DFT results

Task: estimate the the study of a defect in HSE06 (with r2SCAN's lattice and size correction) result for C on the As site (CAs) in Sm₂As₄O₉ in No. 2 (remark: 4f levels left out).
Answer: defect's donor level by HSE06, below the conduction-band bottom 1.70 eV, defect's acceptor level by HSE06, above the valence-band top 3.16 eV and defect's deepest level by HSE06, from the nearer band edge 1.70 eV

Q: What does the study of a defect in HSE06 (with r2SCAN+rVV10's lattice and size correction) give for the Cl vacancy (VCl) in Sc₄Se₃SCl₄ in No. 35?
A: The defect's donor level by HSE06, below the conduction-band bottom is 0.09 eV and the distance of the anion vacancy's deepest level from a band edge, by HSE06 is 0.09 eV.